Pt5Pb3 (Cmmm)
functional: DFT (PBEsol)
unit cell volume: 296.6 Å³
number of atoms in the cell: 16